DFT results

CsGeH3 in P21/m, No. 11; r2SCAN+rVV10; volume of the conventional unit cell (10 atoms) 208.4 Å³; volume per atom 20.84 Å³